Simulation summary

DFT-r2SCAN gives tetragonal AlGa2Ni3 (space group P4/mmm) a ρλ figure of merit along the worst transport axis of 8.48 ×10⁻¹⁶ Ω m².
AM05 gives tetragonal InAu2 (space group I4/mmm) a formation enthalpy of -0.15 eV/atom.